We ran NEVPT2 on magnesium tin nitride (MgSnN2) (space group #33) and found that its ligand-field excitation energy to the ⁴T_1(F) state of cobalt(II) is 0.847 eV and its E(⁴T_1(P)) of Co²⁺ is 2.38 eV.